Computed values

crystal; space group; functional; result
Ca6CAs2Te; P4/mmm, No. 123; PBEsol; "volume of the conventional unit cell 307.3 Å³; number of formula units Z 1; volume per atom 30.73 Å³"
La2CdSi2; C2/m; PBEsol; volume of the conventional unit cell (Z = 4) 480.5 Å³
γ-caesium lead triiodide; -; rev-vdW-DF2; volume of the conventional unit cell (Z = 4) 937.6 Å³
CaAlGe; P-6m2, No. 187; PBEsol; "volume of the conventional unit cell 66.82 Å³; number of atoms in the cell 3"
Ti4Ru; I4/m, No. 87; PET-MAD-S 1.6 (machine-learned potential); "volume of the conventional unit cell 163.0 Å³; number of formula units Z 2"
elemental iron; Fm-3m, No. 225; EAM (force field); "volume of the conventional unit cell (4 atoms) 47.77 Å³; volume per atom 11.94 Å³"
BaSrAl4; Imm2; PET-OMat-S (machine-learned potential); "volume of the conventional unit cell 316.1 Å³; number of formula units Z 2"
Mg3Ga2Cr12Se24; I-4m2, No. 119; r2SCAN; "volume of the conventional unit cell 1795 Å³; number of atoms in the cell 82; volume per atom 21.89 Å³"
NbZrSi2O8; P-4m2, No. 115; PBEsol; "volume of the conventional unit cell 118.3 Å³; number of formula units Z 1"
SrBi2O6; P-31m, No. 162; rev-vdW-DF2; "volume of the conventional unit cell (9 atoms) 146.1 Å³; volume per atom 16.23 Å³"
Sn2Ge3Se2Te3; Imm2, No. 44; PET-OMAD-S (machine-learned potential); "volume of the conventional unit cell 527.4 Å³; number of atoms in the cell 20"
Ba5Rh2Ag; I4/mcm, No. 140; r2SCAN; "volume of the conventional unit cell 1132 Å³; number of atoms in the cell 32; volume per atom 35.38 Å³"